{"compound": "Ge2 La1 Zn2", "space_group": "I4/mmm", "method": "DFT (r2SCAN)", "remark": "metallic, and in good metals electrons carry most of the heat", "bulk/shear modulus ratio": 2.93, "longitudinal sound velocity vL [km s⁻¹]": 4.07, "speed of sound (transverse waves) [km s⁻¹]": 1.97, "average elastic wave velocity vm [km s⁻¹]": 2.22, "Debye temperature θD [K]": 244, "κ_min [W/(m·K)]": 0.61}
{"compound": "ScZr", "space_group": "Pnma", "method": "DFT (r2SCAN)", "remark": "metallic, and in good metals electrons carry most of the heat", "bulk/shear modulus ratio": 1.77, "longitudinal sound velocity vL [km s⁻¹]": 5.29, "speed of sound (transverse waves) [km s⁻¹]": 3.00, "average elastic wave velocity vm [km s⁻¹]": 3.34, "Debye temperature θD [K]": 345, "κ_min [W/(m·K)]": 0.76}
{"compound": "Al1 O6 Pt1 Ta1", "space_group": "P42nm", "method": "DFT (r2SCAN)", "bulk/shear modulus ratio": 2.24, "longitudinal sound velocity vL [km s⁻¹]": 6.71, "speed of sound (transverse waves) [km s⁻¹]": 3.55, "average elastic wave velocity vm [km s⁻¹]": 3.97, "Debye temperature θD [K]": 540, "κ_min [W/(m·K)]": 1.6}
{"compound": "SrPdAl11", "space_group": "C2/m", "method": "DFT (r2SCAN)", "remark": "metallic, and in good metals electrons carry most of the heat", "bulk/shear modulus ratio": 2.06, "longitudinal sound velocity vL [km s⁻¹]": 6.13, "speed of sound (transverse waves) [km s⁻¹]": 3.33, "average elastic wave velocity vm [km s⁻¹]": 3.71, "Debye temperature θD [K]": 425, "κ_min [W/(m·K)]": 1.0}
{"compound": "Bi4 F2 O1 Sr8", "space_group": "I4/mmm", "method": "r²SCAN+rVV10", "bulk/shear modulus ratio": 1.53, "longitudinal sound velocity vL [km s⁻¹]": 3.69, "speed of sound (transverse waves) [km s⁻¹]": 2.18, "average elastic wave velocity vm [km s⁻¹]": 2.42, "Debye temperature θD [K]": 233, "κ_min [W/(m·K)]": 0.47}
{"compound": "In5Ga4Sn", "space_group": "Cm", "method": "DFT (r2SCAN)", "remark": "metallic, and in good metals electrons carry most of the heat", "bulk/shear modulus ratio": 5.10, "longitudinal sound velocity vL [km s⁻¹]": 2.91, "speed of sound (transverse waves) [km s⁻¹]": 1.15, "average elastic wave velocity vm [km s⁻¹]": 1.30, "Debye temperature θD [K]": 134, "κ_min [W/(m·K)]": 0.35}
{"compound": "Au1 Ca1 In1", "space_group": "Pnma", "method": "DFT (r2SCAN)", "remark": "metallic, and in good metals electrons carry most of the heat", "bulk/shear modulus ratio": 2.71, "longitudinal sound velocity vL [km s⁻¹]": 3.44, "speed of sound (transverse waves) [km s⁻¹]": 1.71, "average elastic wave velocity vm [km s⁻¹]": 1.92, "Debye temperature θD [K]": 199, "κ_min [W/(m·K)]": 0.46}
{"compound": "Ca1 Co1 Ni1 P2", "space_group": "I-4m2", "method": "DFT (r2SCAN)", "remark": "metallic, and in good metals electrons carry most of the heat", "bulk/shear modulus ratio": 1.27, "longitudinal sound velocity vL [km s⁻¹]": 6.94, "speed of sound (transverse waves) [km s⁻¹]": 4.31, "average elastic wave velocity vm [km s⁻¹]": 4.75, "Debye temperature θD [K]": 586, "κ_min [W/(m·K)]": 1.5}
{"compound": "Nb3 Ti4", "space_group": "I4/mmm", "method": "DFT (r2SCAN)", "remark": "metallic, and in good metals electrons carry most of the heat", "bulk/shear modulus ratio": 4.45, "longitudinal sound velocity vL [km s⁻¹]": 5.10, "average elastic wave velocity vm [km s⁻¹]": 2.40, "Debye temperature θD [K]": 274, "κ_min [W/(m·K)]": 0.77}
{"compound": "Bi1 Mg1 Mn1 O6", "space_group": "P-1", "method": "DFT (r2SCAN)", "bulk/shear modulus ratio": 1.97, "longitudinal sound velocity vL [km s⁻¹]": 5.86, "speed of sound (transverse waves) [km s⁻¹]": 3.22, "average elastic wave velocity vm [km s⁻¹]": 3.59, "Debye temperature θD [K]": 477, "κ_min [W/(m·K)]": 1.4}
{"compound": "Cu2 Nb1 O24 P6 V3", "space_group": "P1", "method": "r²SCAN+U", "bulk/shear modulus ratio": 1.76, "longitudinal sound velocity vL [km s⁻¹]": 6.54, "speed of sound (transverse waves) [km s⁻¹]": 3.72, "average elastic wave velocity vm [km s⁻¹]": 4.13, "Debye temperature θD [K]": 527, "κ_min [W/(m·K)]": 1.4}
{"compound": "Sc8GeAs3Se4", "space_group": "R-3m", "method": "DFT (r2SCAN)", "remark": "metallic, and in good metals electrons carry most of the heat", "bulk/shear modulus ratio": 1.48, "longitudinal sound velocity vL [km s⁻¹]": 5.79, "speed of sound (transverse waves) [km s⁻¹]": 3.45, "average elastic wave velocity vm [km s⁻¹]": 3.82, "Debye temperature θD [K]": 415, "κ_min [W/(m·K)]": 0.94}
{"compound": "BaMn(AsO4)2", "space_group": "C2/m", "method": "r²SCAN+U", "bulk/shear modulus ratio": 1.49, "longitudinal sound velocity vL [km s⁻¹]": 5.20, "speed of sound (transverse waves) [km s⁻¹]": 3.09, "average elastic wave velocity vm [km s⁻¹]": 3.42, "Debye temperature θD [K]": 423, "κ_min [W/(m·K)]": 1.1}
{"compound": "Au3Cd", "space_group": "I4/mmm", "method": "DFT (r2SCAN)", "remark": "metallic, and in good metals electrons carry most of the heat", "bulk/shear modulus ratio": 5.31, "longitudinal sound velocity vL [km s⁻¹]": 3.19, "speed of sound (transverse waves) [km s⁻¹]": 1.24, "average elastic wave velocity vm [km s⁻¹]": 1.40, "Debye temperature θD [K]": 159, "κ_min [W/(m·K)]": 0.46}
{"compound": "SrCoNiGe2", "space_group": "I-4m2", "method": "DFT (r2SCAN)", "remark": "metallic, and in good metals electrons carry most of the heat", "bulk/shear modulus ratio": 1.41, "longitudinal sound velocity vL [km s⁻¹]": 4.60, "speed of sound (transverse waves) [km s⁻¹]": 2.77, "average elastic wave velocity vm [km s⁻¹]": 3.07, "Debye temperature θD [K]": 349, "κ_min [W/(m·K)]": 0.83}
{"compound": "Al1 Cu1 La2 Se5", "space_group": "Cmc21", "method": "DFT (r2SCAN)", "bulk/shear modulus ratio": 1.93, "longitudinal sound velocity vL [km s⁻¹]": 4.30, "speed of sound (transverse waves) [km s⁻¹]": 2.38, "average elastic wave velocity vm [km s⁻¹]": 2.65, "Debye temperature θD [K]": 273, "κ_min [W/(m·K)]": 0.60}